r2SCAN gives SnZrO3 in Pm-3m a cell volume of 71.26 Å³, a number of atoms in the cell of 5 and a volume per atom of 14.25 Å³. SevenNet-l3i5 (machine-learned potential) gives NbTaY2O8 in C2, No. 5 a cell volume (24 atoms) of 305.2 Å³. r2SCAN gives Cd4SnSe5 in I-4 a cell volume (Z = 2) of 612.0 Å³. r2SCAN+D3(BJ) predicts that Nb2SSe3 in P3m1 has a cell volume (6 atoms) of 129.2 Å³ and a volume per atom of 21.53 Å³. r2SCAN+D4 gives ScLuC in R3m, No. 160 a cell volume (hexagonal axes) of 170.7 Å³ and a number of formula units Z of 3. LDA gives Ag7Sn in Fm-3m a cell volume (Z = 4) of 535.8 Å³. PBE predicts that Bi6Cd8NaCs in Pmmm, No. 47 has a cell volume (16 atoms) of 537.3 Å³. r2SCAN gives LiLuC2O6 in R-3, No. 148 a cell volume (hexagonal axes) of 311.1 Å³ and a number of atoms in the cell of 30. r2SCAN+rVV10 gives Pt3NiCaS5O3 in Cm, No. 8 (remark: not the ground state) a cell volume (26 atoms) of 477.8 Å³. r2SCAN predicts that PtPd3Sb in C2/m, No. 12 has a cell volume of 328.2 Å³ and a number of atoms in the cell of 20. r2SCAN predicts that OsSc2Si2 in C2/m, No. 12 has a cell volume (20 atoms) of 344.8 Å³. r2SCAN gives Ta4AmO11 in P6_322, No. 182 a cell volume of 420.2 Å³, a number of formula units Z of 2 and a volume per atom of 13.13 Å³.